Simulation summary

Calculations on rhombohedral Ti-Zn-Rh compound Ti2Zn3Rh3 [#166] (1/1 superlattice) with r2SCAN+rVV10 (remark: doubtful: it includes the strain energy of another functional's geometry) yield an E_form of -0.45 eV/atom. Calculations on tetragonal Th-Ga compound Th2Ga [#140] with DFT (r2SCAN) yield a minimum Ga–Ga interatomic distance of 2.92 Å and a minimum thorium–gallium bond distance d_min of 3.20 Å. With r2SCAN+rVV10, we obtain for monoclinic C9H5N2NiS2 [#15] a theoretical band-gap energy of 0.78 eV. Calculations on orthorhombic Sc-Mg-Ga compound Sc6Mg5Ga [#65] with DFT (r2SCAN) yield a spontaneous magnetization of 0.043 T and a spin polarization at the Fermi level of -3 %. Calculations on monoclinic strontium hafnium oxide Sr2Hf3O8 [#12] with DFT (r2SCAN) yield an optical permittivity ε_opt of 3.53, an ionic dielectric constant of 10.7, a refractive index n of 1.88, an optical birefringence of 0.168, a normal-incidence reflectance below the band gap of 0.093 and an electronic part of the polarisability (α_el) of 21.5 Å³ per formula unit. Calculations on monoclinic barium titanium sulfide BaTiS3 [#14] with r2SCANh yield a total magnetic moment per atom of 0.00 μB/atom. Calculations on MgZnS2 [Pna21] with DFT (r2SCAN) yield an energy separation between the two highest valence bands of 0.00 eV. Calculations on the (10-10) surface plane of hexagonal Mn-Co compound MnCo3 [#187] (MnCo-terminated, with 2 Co beneath) with DFT (r2SCAN) yield an E_vac − E_F of 4.28 eV. Calculations on the (332) surface plane of tetragonal tantalum aluminum germanide Ta4AlGe [#97] with DFT (r2SCAN) yield a surface energy per unit area of 2.45 J/m². With DFT (r2SCAN), we obtain for tetragonal rubidium yttrium sulfide RbYS4 [#125] (at a temperature of 300 K) a κ_L,a of 3.7 W/m·K, a phonon thermal conductivity along b of 3.7 W/m·K and a lattice thermal conductivity κ_l in the c direction of 1.5 W/m·K. Calculations on Zr3NiRhPdAl3 [P-6] with DFT (r2SCAN) yield a rigidity modulus of 64.3 GPa, a Young's modulus of 169 GPa, a Poisson coefficient of 0.31, a mass per unit volume of 6.80 g cm⁻³, an inverse volume compressibility of 151 GPa and an elastic anisotropy (universal index) of 0.90. Calculations on trigonal HgTiTeO6 [#163] with DFT (r2SCAN) yield an average volume of mercury atoms by Bader partitioning of 18.2 Å^3, an average volume of titanium atoms by Bader partitioning of 6.9 Å^3, an average volume of tellurium atoms by Bader partitioning of 8.6 Å^3 and an average volume of oxygen atoms by Bader partitioning of 13.5 Å^3. With strained cells' stresses (r2SCAN+rVV10), we obtain for cubic Mg3SbN [#221] a longitudinal elastic stiffness given to AMSET of 181 GPa. Calculations on hexagonal Cd(OH)Cl [#186] with r2SCAN+rVV10 yield an electric field gradient (EFG) V_zz at hydrogen nuclei of 4.15 ×10²¹ V/m², a η of the EFG at H of 0.00, an abs(C_Q) for H of 0.287 MHz, a frequency of the uppermost H NQR line of 0.215 MHz, an electric field gradient (EFG) V_zz at chlorine nuclei of 2.11 ×10²¹ V/m² and a η of the EFG at Cl of 0.00. Calculations on cubic Sc-Ni-Ru-In compound ScNiRuIn [#216] with DFT (r2SCAN) yield a σ_abs/V for a small spherical nanoparticle in water at λ = 400–700 nm of 15 μm²/μm³ and a σ_abs/V for a small spherical nanoparticle in water at λ = 700–1350 nm of 6.1 μm²/μm³. With DFT (r2SCAN), we obtain for Ba8Ag2Au [C2/m] a total spin magnetic moment with spin-orbit coupling of 0.67 μB per formula unit.